Calculated properties

corundum (Al2O3), fluorine-on-oxygen substitution paired with a zirconium-on-aluminum substitution (F_O–Zr_Al)
functional: PBE0
E_bind (F_O^{+1} + Zr_Al^{+1} → (F_O–Zr_Al)^{+2}, positive if bound): -0.51 eV
E_bind (F_O^{+1} + Zr_Al^{0} → (F_O–Zr_Al)^{+1}, positive if bound): 0.19 eV
E_bind (F_O^{+1} + Zr_Al^{-1} → (F_O–Zr_Al)^{0}, positive if bound): 1.08 eV
E_bind (F_O^{-1} + Zr_Al^{0} → (F_O–Zr_Al)^{-1}, positive if bound): 2.08 eV
E_bind (F_O^{-1} + Zr_Al^{-1} → (F_O–Zr_Al)^{-2}, positive if bound): 2.40 eV

monoclinic Ga2O3, indium-on-gallium substitution paired with a missing oxygen atom (In_Ga–v_O)
functional: PBE0
E_bind (In_Ga^{0} + v_O^{+2} → (In_Ga–v_O)^{+2}, positive if bound): -0.04 eV
E_bind (In_Ga^{0} + v_O^{0} → (In_Ga–v_O)^{0}, positive if bound): 0.28 eV

baddeleyite-type HfO2, calcium-on-hafnium substitution paired with a calcium-on-hafnium substitution (Ca_Hf–Ca_Hf)
functional: HSE06
E_bind (Fermi level in the middle of the gap, positive if bound): -0.77 eV
E_bind (Fermi level at the conduction band minimum, positive if bound): -0.77 eV